Computed values

[DFT-r2SCAN] Ni8Cu (space group I4/mmm): K0 = 213 GPa